Computed values

## Fe3AsN [I4/mcm]
r²SCAN results
electrons per atom (filled shells, Fe 3d): 6.6
band centre from the Fermi level (filled shells, Fe 3d): -3.13 eV
electrons per atom (filled shells, As 4s): 1.7
band centre from the Fermi level (filled shells, As 4s): -12.20 eV
electrons per atom (filled shells, As 4p): 4.0
band centre from the Fermi level (filled shells, As 4p): -4.54 eV

## In6Rh5Ni [P2/m]
r²SCAN results
electrons per atom (filled shells, Ni 3d): 9.0
band centre from the Fermi level (filled shells, Ni 3d): -1.72 eV
electrons per atom (filled shells, Rh 4d): 8.5
band centre from the Fermi level (filled shells, Rh 4d): -2.50 eV
electrons per atom (filled shells, In 5s): 1.0
band centre from the Fermi level (filled shells, In 5s): -6.95 eV